Computed values

NbMnSi in P4/nmm, No. 129 was studied in r²SCAN, where its resistivity–mean free path product along the worst axis equals 15.1 ×10⁻¹⁶ Ω m² and its degree of spin polarization of the current equals 14 %.
Within r²SCAN, SnGeSe in P4/nmm, No. 129 is found to have an atomic volume of 23.9 Å³ per atom.